First-principles data

crystal & space group & system & theory & remark & surface formation energy [J m-2] \\
\hline
ZrZn & Pm-3m & (210) surface & r2SCAN meta-GGA & - & 2.01 \\
Mg$_{12}$HgZn$_{23}$O$_{36}$ & Cm & (0 0 1) surface & r2SCAN meta-GGA & - & 1.11 \\
calcium orthoarsenate & R$\bar{3}$m & (11$\bar{2}$3) surface & r2SCAN+rVV10 & - & 0.87 \\
Mg$_5$ZnO$_6$ & C2/m & (1 1 1) surface, top layer Mg$_2$O$_2$, then MgZnO$_2$ & r2SCAN meta-GGA & - & 1.70 \\
Ca$_3$HfSi$_2$O$_9$ & P2$_1$/c & (1 0 $\bar{2}$) surface & r2SCAN meta-GGA & - & 0.92 \\
monoclinic copper germanium sulphide & Cc & (1 1 0) surface & r2SCAN+rVV10 & - & 0.61 \\
NbFe$_2$ & Fd$\bar{3}$m & (1 1 1) surface & r2SCAN+rVV10 & - & 3.00 \\
Ti$_4$V$_3$Mn$_5$ & Amm2 & (0 1 0) surface & r2SCAN meta-GGA & - & 2.39 \\
CdGa$_4$Sb$_4$S & R3m & (11$\bar{2}$0) surface, 6.4 Å film & DFT (PBEsol) & - & 0.53 \\
PtPd4Cu4 & I4/mmm & (001) surface, 3.7 Å film & HSEsol & doubtful: it includes the strain energy of another functional's geometry & 1.77 \\
MnFe2IrB2 & I41md & (114) surface & r2SCAN meta-GGA & - & 2.33 \\
hexagonal antiperovskite Ba$_3$SbN & - & (11$\bar{2}$0) surface & r2SCAN meta-GGA & - & 0.57 \\
Zr$_6$AlAs$_2$ & P$\bar{6}$2m & (10$\bar{1}$0) surface, 6.3 Å film & PET-OMat-S (machine-learned potential) & - & 1.38 \\
La$_3$ScZn$_4$ & P4/mmm & (1 1 0) surface, 12.3 Å film & HSE06 hybrid DFT & doubtful: it includes the strain energy of another functional's geometry & 0.83 \\
LuMn$_2$Ge$_2$ & I4/mmm & (1 0 0) surface, 7.7 Å film & HSE06 hybrid DFT & doubtful: it includes the strain energy of another functional's geometry & 1.49 \\
GdAgGe & P-62m & (10-10) surface, ending in half a plane of GdAgGe over Ag & r2SCAN meta-GGA & - & 1.37 \\